MnZn5 (Amm2, #38) / DFT (r2SCAN) / conventional cell volume (Z = 2): 169.3 Å³
TiPt3Cu2 (P2/m, #10) / EAM (force field) (remark: doubtful: it relaxed to a cell whose proportions differ from the given one's by over 8%) / conventional cell volume: 83.29 Å³ / number of atoms in the cell: 6 / volume per atom: 13.88 Å³